r2SCAN+rVV10 predicts that In2BiSb (I-42d) has a rms displacement at 298 K (In, c) of 0.144 Å, a rms displacement at 298 K (In, perpendicular to c) of 0.145 Å, a rms displacement at 298 K (Bi, c) of 0.135 Å, a rms displacement at 298 K (Bi, perpendicular to c) of 0.135 Å, a rms displacement at 298 K (Sb, c) of 0.127 Å and a rms displacement at 298 K (Sb, perpendicular to c) of 0.129 Å.

r2SCAN+U gives ThPu2F11 (Ibam) a site moments (Pu) of 3.96 μB.

r²SCAN gives Cr3Mn (P4/mmm) a mean interband ε2 from 800 to 2500 nm of 22.

HSE gives ZnGa2Te4 (I-42m) a computed least direct gap of 1.35 eV, a computed band gap with spin-orbit coupling of 0.99 eV and a computed least direct gap with spin-orbit coupling of 1.05 eV. Experimentally, ZnGa2Te4 (defect chalcopyrite, I-4) has a band gap of 1.35 eV (298 K) and a band gap of 1.35 eV (298 K, structure uncertain).

r2SCAN + spin-orbit coupling predicts that BaLaAgTe2S (Cmcm) has a undoped conductivity over relaxation time (600 K) of 4e-05 ×10¹⁸ per Ω m s and a undoped conductivity over relaxation time (900 K) of 0.0036 ×10¹⁸ per Ω m s.

r2SCAN with HSE06 band edges predicts that an O_{i} center in baddeleyite TiO2 (in the growth limit that most favours this defect) has a formation energy with Fermi level at valence band top (charge +2) of 1.38 eV, a formation energy with Fermi level at valence band top (charge +1) of 2.23 eV, a formation energy with Fermi level at valence band top (charge 0) of 3.50 eV, a formation energy with Fermi level at valence band top (charge -1) of 6.01 eV and a formation energy with Fermi level at valence band top (charge -2) of 7.75 eV.

r²SCAN gives Pd2Ag3Au4 (C2/m) an elastic constant (C44) of 48.7 GPa, an elastic constant (C55) of 31.2 GPa, an elastic constant (C66) of 51.4 GPa, an elastic constant (C15) of 15.9 GPa, an elastic constant (C25) of -3.0 GPa and an elastic constant (C35) of -12.1 GPa.

HSE06 + spin-orbit coupling predicts that electrons in (H3O)2ZrF6 (C2/c) (remark: The electrons are so heavy that they may hop rather than move in bands, which the calculation assumes) has a Seebeck coefficient at 300 K (doping 1e+18 per cm³) of -833 μV/K, a Seebeck coefficient at 300 K (doping 1e+19 per cm³) of -635 μV/K, a Seebeck coefficient at 300 K (doping 1e+20 per cm³) of -436 μV/K and a Seebeck coefficient at 300 K (doping 1e+21 per cm³) of -231 μV/K.

r²SCAN predicts that a Ta_{Nb} center (5-fold site) in Hf2Nb2CN2 (Imm2) (doped with 10% tantalum) has a density of states within about 0.4 eV of the Fermi level of 0.389 states/eV per atom.

r2SCAN+rVV10 predicts that Hf2VS3Se3 (P3m1) (in the Hf2SnS3Se3 lattice) has a density of states within about 0.2 eV of the Fermi level of 0.375 states/eV per atom, a spin polarisation near the Fermi level of 91.32 % and a largest spin moment on one atom of 1.506 μB.

r²SCAN predicts that Pu4Ru7Ge6 (Im-3m) has a density of 12.10 g/cm³, an energy above competing phases of -19 meV/atom, a cohesive energy of 5.30 eV/atom and a states at Fermi level of 0.59 per eV per atom.

r²SCAN predicts that PrScSi (I4/mmm) has a density of 4.76 g/cm³, an energy above competing phases of -31 meV/atom and a states at Fermi level of 0.51 per eV per atom.

HSE predicts that Sr2CoZnO2Se2 (P3m1) (-1.5% uniaxial strain along [11-20], other dimensions held) (remark: not the ground state) has a lowest optical phonon at the zone centre (negative if imaginary) of 55.19 cm⁻¹.

rev-vdW-DF2 gives AuZnGe (F-43m) a lowest optical phonon at the zone centre (negative if imaginary) of 142.5 cm⁻¹.

r2SCAN+U predicts that Mg2TaMoO6 (P21/m) has an energy above hull of 86 meV/atom, a density of 6.42 g/cm³ and a formation energy with spin-orbit coupling of -2.784 eV/atom.

r²SCAN predicts that ZrIrPd2 (P4/mmm) has a volume of 15.8 Å³ per atom.